First-principles data

Within HSE03, TlSe-type In<sub>0.5</sub>Ga<sub>0.5</sub>Se in I4/mcm (I4cm symmetry prior to optimization) is found to have a calculated bandgap of 0.00 eV.

PuAc<sub>2</sub>Tl<sub>3</sub>S<sub>6</sub> in C2/m was studied in HSE06, where its calculated bandgap equals 2.97 eV.

Within HSE06, Au<sub>4</sub>AgSb in Cmmm is found to have a calculated bandgap of 0.00 eV.

Ca5O4(OH)2 in P-3m1 was studied in r2SCAN+rVV10, where its calculated bandgap equals 4.48 eV.

In<sub>2</sub>Rh in P4/mmm was studied in r2SCAN+rVV10, where its calculated bandgap equals 0.00 eV.

CdHg<sub>2</sub>Te<sub>3</sub> in Imm2 was studied in HSE06, where its calculated bandgap equals 0.47 eV.

the TiSi(1 0 0) surface in Cmmm (slab thickness = 9.0 Å) was studied in PBEsol, where its calculated bandgap equals 0.00 eV. Experimentally, bulk TiSi (Pnma) has a band gap of 0 eV (metallic, no gap).

Within r2SCAN, Cr5Co7Ga4 in P-43m is found to have a calculated bandgap of 0.00 eV.

Within r2SCAN+SOC, Ru<sub>2</sub>Ta<sub>2</sub>CN in Pm is found to have a calculated bandgap of 0.00 eV.

NpKRbO<sub>4</sub> in I4mm was studied in HSE06, where its calculated bandgap equals 3.53 eV.

Within HSE06, CsH in Cmcm is found to have a calculated bandgap of 3.46 eV. In experiments on CsH (Fm-3m), the band gap is 4.4 eV (at zero pressure).

Within HSE06, ordered In<sub>0.5</sub>Al<sub>0.5</sub>S in C2/m is found to have a calculated bandgap of 2.05 eV.

Ti<sub>7</sub>Se<sub>12</sub> in P-1 was studied in r2SCAN, where its calculated bandgap equals 0.00 eV.

Within CAM-B3LYP, scheelite-type SrMoO4 in I41/a (on the r2SCAN structure) is found to have a calculated bandgap of 8.46 eV.

Within HSE06, PaSc<sub>2</sub>Na<sub>3</sub>Te<sub>6</sub> in C2/m is found to have a calculated bandgap of 0.00 eV.

Within HSE06, RhKF<sub>6</sub> in R-3 (10 GPa) (remark: doubtful) is found to have a calculated bandgap of 1.77 eV.